* Mn5In3O12 (space group P1): HSE calculated energy gap for one spin direction 4.50 eV
* YCo(CN)6 (space group P63/mmc): r²SCAN wavenumber ν̃ of the most intense IR line 2213 cm^-1, absolute infrared intensity of the most intense band 2266 km/mol, IR intensity summed over all modes 5019 km/mol, wavenumber of the highest-lying longitudinal polar phonon 2232 cm^-1
* Y3Mg3RhZn2 (space group P-62m): r²SCAN plasma frequency ω_p 3.54 eV, RMS Fermi velocity 3.14 ×10⁵ m/s, ρ_0λ product 13.5 ×10⁻¹⁶ Ω m², min. plasma freq. 3.05 eV, Drude plasma energy (maximum over directions) 4.36 eV, resistivity scaling figure of merit ρλ for the best axis 8.80 ×10⁻¹⁶ Ω m²
* Sc2HfNiIr2Al3 (space group Amm2): r²SCAN mean imaginary dielectric constant ε₂ due to interband transitions at wavelengths of 800 to 2500 nm 35
* YSc2 (space group R-3m): rSCAN average volume per atom 27.3 A^3/atom
* Sc3GeS2 (space group P-3m1): r²SCAN+SOC formation energy from the elements -1.75 eV atom⁻¹
* ordered Mn2NiGe0.5Si0.5 (space group P-4m2): r²SCAN formation energy from the elements -0.26 eV atom⁻¹
* MgRhGa (space group P-62m): r²SCAN real part of the dielectric function at 633 nm -11, absorptive part ε_2 of the complex permittivity for 633 nm light 18
* Tc2OsC (space group P-6m2): r²SCAN bulk elastic modulus 382 GPa
* Ga2TiF6 (space group P-3m1): r²SCAN+U+rVV10 calculated direct band gap 0.74 eV
* Pt5PbP (space group P4/mmm): GGA-PBEsol average volume per atom 16.2 A^3/atom
* Sr8Mn3N9 (space group P21/c): r²SCAN electron effective mass m_n* (density of states) 7.4 m0, effective DOS N_c (T = 300 K) 5.1e+20 per cm³, E(next same-spin CB) − E(lowest CB) 0.00 eV, hole effective mass m_p* 3.7 m0, m_dh* 3.8 m0, VB effective density of states at 300 K 1.9e+20 per cm³
* BiMg2InN4 (space group Pmn21): r²SCAN total magnetic moment per atom 0.00 μB per atom
* CaCoNiSi2 (space group P42/mmc): LDA near-Fermi-level density of states (DOS, window half-width ≈ 0.2 eV) 0.717 states/eV per atom
* AgMnVO4 (space group Pnma): r²SCAN+U shifted to the HSE06 gap direct-transition absorption onset at α = 1 × 10⁴ cm⁻¹ 3.34 eV, calculated absorption edge offset above E_g 0.18 eV, direct-transition absorption onset at α = 10 × 10⁴ cm⁻¹ 3.41 eV, optical absorption coefficient for vertical transitions at a wavelength of 589 nm 0.00 per μm, η_max of an ideal 0.5 μm thick solar cell (direct transitions only) 2.0 %
* Mo2RuTe4 (space group P-1), (001) surface, 14.1 Å film: LDA surface electron affinity (EA) 4.85 eV
* Ag2BrCl4 (space group C2/m): r²SCAN+rVV10 shortest Br–Cl distance 2.34 angstrom, shortest Ag–Cl distance 2.38 angstrom
* CaLaC4 (space group C2/m): r²SCAN C11 190 GPa, C12 28.9 GPa, C13 82.3 GPa, C22 128 GPa, C23 37.4 GPa, C33 101 GPa
* NiRu2Pt (space group Pmma): r²SCAN Ru–Ru nearest-neighbor distance 2.59 angstrom, shortest Ni–Pt distance 2.65 angstrom
* Y2MnS4 (space group Fd-3m): r²SCAN energy separation to the next valence band of the same spin 0.00 eV
* δ-Lu6UO12, at 600 K: r²SCAN grain-interior phonon thermal conductivity parallel to a at 100 nm grain size 1.9 W m-1 K-1, b-axis κ_ph within one 100 nm crystallite 1.9 W m-1 K-1, phonon thermal conductivity in the c direction inside one 100 nm grain 2.4 W m-1 K-1
* Ge3SeTe2 (space group Immm): GGA-PBEsol wavenumber of the lowest-lying optical phonon at the Brillouin zone centre (negative if imaginary) -98.17 cm^-1
* ordered Cd0.4Zn0.6S0.2Se0.8 (space group C2): r²SCAN+D4 m_e* 0.12 m0
* Ti6FeAs2 (space group P-62m): r²SCAN logarithmic volume derivative of the magnetic moment 6.51, bulk modulus 137 GPa
* ordered Ga0.25Al0.75As (space group P-43m), As 3d, reference: arsenic, in space group 166: r²SCAN binding energy E_B (E_VBM = 0) 40.00 eV, core-level shift (CLS) -1.70 eV, initial-state component of the XPS chemical shift -2.20 eV, BE shift due to core-hole screening 0.49 eV
* Si2CSn (space group Pmm2): r²SCAN (remark: doubtful: the average over energy may be far from the value at the Fermi level itself, and can even change the other way) near-Fermi-level density of states (DOS, window half-width ≈ 0.2 eV) 0.396 states/eV per atom
* Sc2IrPd (space group Fm-3m): r²SCAN bulk elastic modulus 149 GPa
* CePd2Si2 (space group I4/mmm): r²SCAN worst-axis ρ_0λ 18.1 ×10⁻¹⁶ Ω m²
* Ga2B2P3Sb (space group R3m), +4.5% biaxial strain in the (0001) plane: GGA-PBEsol (remark: doubtful: the gap is so narrow that the bands may be crossed or inverted) calculated bandgap energy 0.14 eV
* Ca2ZnFeSi4O12 (space group C2): r²SCAN+U O 2p orbital occupancy per atom 5.2, mean energy of the filled oxygen 2p states measured from the valence band edge -5.00 eV
* Sr2Cu3O5 (space group Immm), -1.5% biaxial strain in the (001) plane: PBEsol+DMFT largest persistent d-electron local moment in the paramagnet 0.768 μB, max. instantaneous d moment 0.949 μB
* LiNbPt2 (space group P4/mmm): TPSS average volume per atom 14.6 A^3/atom